At the r2SCAN meta-GGA level, strontium hexafluorosilicate [Fm-3m] shows a unit-cell volume of 551.0 Å³ and a number of formula units Z of 4.
At the HSE06 hybrid DFT level, CsNa2As [R-3m] shows a unit-cell volume (hexagonal axes, Z = 3) of 415.3 Å³.
At the DFT (PBE) level, RhTe6Br3 [R-3] shows a unit-cell volume (hexagonal axes, Z = 3) of 1031 Å³.
According to HISS, LuScNi2Ga4 [Amm2] has a unit-cell volume of 251.8 Å³ and a number of formula units Z of 2.
At the SevenNet-0 (machine-learned potential) level, Pt4CuGa [C2/m] shows a unit-cell volume of 178.1 Å³ and a number of atoms in the cell of 12.
At the r2SCAN meta-GGA level, Fe2CoNiPt2 [Amm2] shows a unit-cell volume of 154.1 Å³ and a number of atoms in the cell of 12.
At the PBE+D3(BJ) level, AlB2N3 [P3m1] shows a unit-cell volume (12 atoms) of 105.2 Å³ and a volume per atom of 8.765 Å³.
According to SCAN+rVV10, ZrIn2Ga [I4/mmm] has a unit-cell volume of 161.4 Å³, a number of formula units Z of 2 and a volume per atom of 20.18 Å³.